Q: What does r2SCAN give for BaZn2Al3 (P6/mmm)?
A: The mean Bader charge (Ba) is 1.12 e, the mean Bader charge (Zn) is -0.84 e and the mean Bader charge (Al) is 0.19 e.

Task: estimate the r²SCAN+rVV10 shifted to the HSE06 gap result for HfS<sub>2</sub> (hafnium disulfide) (R-3m).
Answer: refractive index at long wavelengths 2.70, electronic permittivity 7.31, refractive index at 589 nm 2.99, birefringence at long wavelengths 0.383, birefringence at 589 nm 0.531 and onset of direct absorption at 1 per μm 2.97 eV
In the lab, HfS2 (CdI2 type, P-3m1) shows an electronic permittivity of 6.2 (in the basal plane, 298 K, infrared reflectance). In the lab, HfS2 (P-3m1) shows a refractive index of 2.49.

Task: estimate the r2SCAN result for Mg2Pd6BAs (P-1).
Answer: colour CIELAB (L*) 79, colour CIELAB (a*) -2, colour CIELAB (b*) 6 and colour CIELAB (C*) 6

Q: What does r²SCAN with HSE06 band edges give for a Te substitutional on Sb in Ag<sub>2</sub>BiSbSe<sub>4</sub> (Imma) (remark: further charges may be stable)?
A: The zero phonon line (hole capture at charge 0) is 0.41 eV, the relaxation energy (hole capture at charge 0) is 0.15 eV, the mean phonon energy (hole capture at charge 0) is 12 meV, the lower bound on the Huang Rhys factor (hole capture at charge 0) is 12.9, the classical barrier to nonradiative capture (hole capture at charge 0) is 0.11 eV and the emission peak if radiative (hole capture at charge 0) is 0.26 eV.